{"formula": "Li2Ti3N4", "sg": "R-3m", "xc": "r2SCAN", "width of the transparency window above the lowest plasmon [eV]": 0.00, "spectral bandwidth of optical hyperbolicity [eV]": 0.67, "metric chroma (C*)": 8, "perceptual lightness L*": 50, "a* (redness/greenness)": 6, "CIELAB yellow-blue coordinate b*": -6}